First-principles data

Formula	Space group	Case	Theory	Remark	Result
Tl₃BiSc₂S₆	C2/m	-	r2SCAN shifted to the HSE06 gap + spin-orbit coupling	-	refractive index n for 589 nm light polarised at 16° to the c axis 3.82; refractive index at 589 nm in a direction 33° from the a axis 3.84; index of refraction along b at a wavelength of 589 nm 3.85
Cs₂PdC₂	P3̄m1	-	HSE06 hybrid DFT	-	computed energy band gap 2.58 eV
Ag2BiO3	Pnn2	-	phonons at Γ and the response to a field (r2SCAN)	-	static dielectric constant used in AMSET 21.2; ħω_po 34 meV
AgAu₈Ge₂	C2/m	-	r2SCAN meta-GGA	-	mean ε2 over 800–2500 nm (interband only, no Drude term) 58
SrCuV₂O₇	Pnma	-	r2SCAN shifted to the HSE06 gap	-	refractive index extrapolated to infinite wavelength 1.98; high-frequency dielectric constant ε_∞ 3.93; n(589 nm) 2.03; long-wavelength refractive-index anisotropy 0.113; birefringence Δn at 589 nm 0.115; ν_d 31
WPd₆Cu	P4/mmm	-	r2SCAN meta-GGA	-	d_NN(Pd–Pd) 2.71 Å; shortest W–Pd distance 2.71 Å; shortest Pd–Cu distance 2.75 Å
CaBeSi₂Sb₄	I4̄	-	r2SCAN meta-GGA	-	computed energy band gap 0.57 eV
MnGaB	P2/c	-	r2SCAN meta-GGA	-	volume 11.7 Å^3/atom
KTlCu₄Nb₂S₈	Pm	-	SCAN+rVV10	-	computed energy band gap 1.80 eV
Pb₄O(BO₃)(PO₄)	P2₁/c	-	r2SCAN meta-GGA	-	boron electric field gradient (V_zz) 2.67 ×10²¹ V/m²; EFG asymmetry parameter η at the B site 0.11; abs(C_Q) for B 2.62 MHz; highest pure quadrupole resonance frequency of boron 1.31 MHz; phosphorus electric field gradient (V_zz) 0.34 ×10²¹ V/m²; EFG asymmetry parameter η at the P site 0.76
SrCuTeF	P4/nmm	CB electrons	r2SCAN + spin-orbit coupling	-	maximum PF/τ at 300 K with a Seebeck coefficient of at least 100 μV/K in magnitude 3.3 ×10¹⁰ W/(m K² s); maximum PF/τ at 600 K with a Seebeck coefficient of at least 100 μV/K in magnitude 9.1 ×10¹⁰ W/(m K² s); maximum PF/τ at 900 K with a Seebeck coefficient of at least 100 μV/K in magnitude 38 ×10¹⁰ W/(m K² s)
LaCeAsO₂	I4mm	-	r2SCAN meta-GGA	-	computed energy band gap 0.29 eV
Sr₂TaN₃	Cmc2₁	-	r2SCAN shifted to the HSE06 gap	-	refractive index n along [100] at λ = 589 nm 2.36; index of refraction along b at a wavelength of 589 nm 2.31; refractive index along the c axis at 589 nm 2.27
Y3Bi5O12	I-43m	-	r2SCAN meta-GGA	-	C11 139 GPa; C12 34.8 GPa; C44 36.4 GPa
Ba₈Bi₄O₁₇	Cm	-	r2SCAN meta-GGA	has imaginary modes; without LO-TO splitting	highest Γ-point phonon frequency 625 1/cm
CsScMo2O8	P-3m1	Mg on Sc's site	r2SCAN with HSE06 band edges	further charges may be stable	ZPL of the conduction-band-to-defect transition (initial charge state 0) 3.80 eV; lattice relaxation energy for electron capture by the 0 charge state 0.87 eV; mean phonon energy ħω for electron capture at q = 0 71 meV; classical CC-diagram barrier to nonradiative electron trapping by a defect of charge 0 2.48 eV; peak emission energy E_em for electron capture at charge 0 (if radiative) 2.93 eV; photoluminescence linewidth at 300 K for recombination of a conduction-band electron with the defect in charge state 0 0.62 eV
Ba3Sn2P4	P21/c	-	r2SCAN+rVV10	-	bulk modulus 43 GPa
Hf₃Zr₃PtSb₂	P6̄2m	-1% biaxial strain in the (0001) plane	MS-B86bl	-	density of states N(E) averaged over approximately E_F ± 0.2 eV 0.648 states/eV per atom; E(ε) − E(0) 3.408 meV per atom; average in-plane stress (tensile positive) -2.353 GPa
Na₃Nd₂TbS₆	C2/m	-	r2SCAN meta-GGA	-	formation enthalpy -2.10 eV/atom
Ca₂RhO₃	Immm	-	r2SCAN meta-GGA	-	R(450 nm) 16 %; R(550 nm) 15 %; R(633 nm) 16 %; R(650 nm) 21 %
AcH₂(111)/Si₂N₂O(110) interface	-	-	r2SCAN+rVV10	-	smallest cross-interface atomic separation 1.55 Å; interfacial dipole energy -1.97 eV
Rh₄PtB₂	Ima2	-	r2SCAN meta-GGA	-	PDOS(E_F) of rhodium 4d orbitals per eV per atom of Rh 1.43; PDOS(E_F) of platinum 5d orbitals per eV per atom of Pt 0.78; PDOS(E_F) of boron 2p orbitals per eV per atom of B 0.081
chromium(III) metaphosphate	P2₁/c	at 300 K	r2SCAN+U	-	lattice component of thermal conductivity (κ_l) 2.0 W/(m·K); phonon thermal conductivity of the isotopically pure crystal 2.0 W/(m·K); lattice thermal conductivity at a crystallite size of 100 nm 1.6 W/(m·K); thermal diffusivity of the lattice 1.2 mm²/s; isochoric volumetric heat capacity 1.71 MJ/(m³ K); specific-heat-weighted anharmonic phonon linewidth in percent of frequency 2.7
TiGa3 on c-BN(110)	-	-	r2SCAN meta-GGA	-	interfacial energy per unit area (γ_int) 3.37 J m⁻²